We ran r²SCAN on TlAgMoO5 (space group C2/c) and found that its electron effective mass is 1.10 electron masses. We ran r2SCAN+U on Na2LiMnCl6 (space group P1) and found that its magnetisation is 0.21 T. We ran PET-MAD-S 1.6+D3(BJ) (machine-learned potential) on a freestanding sheet of monoclinic PtSnS2Se2 (space group Cm) (1 layer) and found that its cleavage energy is 0.35 J/m². We ran r²SCAN on monoclinic Ga4SnS7 (space group Pc) (-1% biaxial strain in the (001) plane) and found that its longest distance from Ga to its first shell of neighbours is 2.337 Å and its strain normal to the (001) plane is 0.428 %. We ran r2SCAN+rVV10 on chalcopyrite InAlAs2 (space group I-42d) and found that its electrons per atom (filled shells, As 4p) is 3.8 and its band centre from the valence band top (filled shells, As 4p) is -2.54 eV. When monoclinic Ni4Ti2ZrAs4 (space group Pm) is calculated with r²SCAN, the field gradient Vzz (Zr) is -3.19 ×10²¹ V/m², the field gradient's asymmetry (Zr) is 0.12, the quadrupole coupling size (Zr) is 13.6 MHz and the highest NQR line (Zr) is 4.06 MHz. We ran r2SCAN+rVV10 with HSE06 band edges on Nb_{W} in tungstenite (tungsten disulfide) (space group P63/mmc) (in the growth that favours it most) and found that its formation energy with Fermi level in mid gap is -0.47 eV. We ran HLE17 on monoclinic Si2SSe3 (space group C2/m) (C2/m order with 50% unlike pairs) and found that its electron effective mass is 1.15 electron masses. We ran r²SCAN on rhombohedral Hf6Ag7F31 (space group R-3) and found that its mean Bader charge (Ag) is 0.83 e, its mean Bader charge (Hf) is 2.95 e and its mean Bader charge (F) is -0.76 e. When orthorhombic Co5MnTi6 (space group Immm) is calculated with r²SCAN, the plasma frequency is 3.49 eV, the rms Fermi velocity is 3.38 ×10⁵ m/s, the resistivity times mean free path is 14.9 ×10⁻¹⁶ Ω m², the lowest plasma frequency is 3.09 eV, the highest plasma frequency is 3.77 eV and the resistivity times mean free path along best axis is 13.0 ×10⁻¹⁶ Ω m². We ran PET-MAD-S 1.6 (machine-learned potential) on Sr5PbSe6 (space group P-31m) (remark: without LO-TO splitting) and found that its highest zone-center phonon is 179 cm⁻¹. When LaCd2ZnP3 (space group Cmcm) is calculated with r2SCAN+rVV10, the density is 5.42 g/cm³, the energy above competing phases is -1 meV/atom and the cohesive energy is 3.44 eV/atom. When orthorhombic Sn4Au4Ca3 (space group Immm) is calculated with r²SCAN, the electrons per atom (filled shells, Au 5d) is 9.7, the band centre from the Fermi level (filled shells, Au 5d) is -5.18 eV, the electrons per atom (filled shells, Sn 5s) is 1.6, the band centre from the Fermi level (filled shells, Sn 5s) is -7.52 eV, the electrons per atom (filled shells, Sn 5p) is 3.1 and the band centre from the Fermi level (filled shells, Sn 5p) is -3.30 eV. We ran r2SCAN+rVV10 on FrGdZnPo3 (space group Cmcm) and found that its formation energy is -1.02 eV per atom. We ran r²SCAN on chalcopyrite-type zinc tin antimonide (+3.6% biaxial strain in the (001) plane, other dimensions held) and found that its lowest optical phonon at the zone centre (negative if imaginary) is 54.05 cm⁻¹. We ran HSE06 on tetragonal InCuPd2 (space group P4/mmm) and found that its formation energy is -0.57 eV per atom.